Computed values

hafnium titanate (HfTiO4) (space group P-1, No. 2), (001) surface, terminated by O over O and Hf by r2SCAN -> surface energy 1.0 J/m²
ZrSn2(131) surface (space group Fddd, No. 70) by r2SCAN+rVV10 -> surface energy 1.3 J/m²
V2TcOs(110) surface (space group Fm-3m, No. 225) by r2SCAN -> surface energy 3.1 J/m²
InSn2Te2Se (space group Imm2), (010) surface by r2SCAN -> surface energy 0.2 J/m²
radium fluoride (RaF2) (space group Fm-3m, No. 225), (111) surface by r2SCAN+rVV10 -> surface energy 0.4 J/m²
CsAgSnCl6 (space group P312), (11-20) surface, 6.8 Å film by HSEsol (remark: doubtful: it includes the strain energy of another functional's geometry) -> surface energy 0.2 J/m²
Ce3Ga4Cl(101) surface (space group I4/mcm, No. 140), terminated by half a layer of Cl over Ga by r2SCAN -> surface energy 1.1 J/m²
Sr4ZrN4(01-1) surface (space group P-1, No. 2) by r2SCAN -> surface energy 0.9 J/m²
In5PAs4(100) surface (space group I4/mmm, No. 139), 4.0 Å thin film by WC (remark: doubtful: it includes the strain energy of another functional's geometry) -> surface energy 0.5 J/m²
HfNi6Si4(11-26) surface (space group R-3m, No. 166) by r2SCAN -> surface energy 1.9 J/m²
hexagonal U2Mo(10-11) surface by LDA -> surface energy 2.5 J/m²
Y3As2Bi(10-10) surface (space group P-3m1, No. 164), 7.2 Å thin film by PBEsol -> surface energy 1.6 J/m²
Ta2PdSe6(40-1) surface (space group C2/m, No. 12), terminated by Se over Se, Ta, Se and Pd by r2SCAN+rVV10 -> surface energy 0.3 J/m²
RbLiBr2(001) surface (space group Immm, No. 71), 7.7 Å thin film by HSE06 -> surface energy 0.2 J/m²
barium metal (Ba) (space group Im-3m, No. 229), (310) surface by r2SCAN -> surface energy 0.4 J/m²
Ta2BP(11-20) surface (space group P63/mmc, No. 194), 6.6 Å thin film by PET-OMAD-S (machine-learned potential) -> surface energy 3.1 J/m²